Computed values

Compound; Space group; Method; Result
intermetallic PdPtCuGa; Pmmm, no. 47; r²SCAN; "interband contribution to ε_2 at 3 eV 12; interband contribution to ε_2 at 5 eV 6.4"
ordered Ta1.5Nb1.5Rh; R32, no. 155; r²SCAN; "interband contribution to ε_2 at 0.5 eV 98; interband contribution to ε_2 at 0.75 eV 76; interband contribution to ε_2 at 1 eV 56; interband contribution to ε_2 at 1.25 eV 50; interband contribution to ε_2 at 1.5 eV 51; interband contribution to ε_2 at 2 eV 36"
zirconium aluminum tin nitride (Zr4AlSnN2); P-6m2, no. 187; r²SCAN; "interband contribution to ε_2 at 3 eV 15; interband contribution to ε_2 at 5 eV 7.4"
intermetallic NiCu4Sn; Pmmn, no. 59; r²SCAN; "interband contribution to ε_2 at 3 eV 8.7; interband contribution to ε_2 at 5 eV 8.0"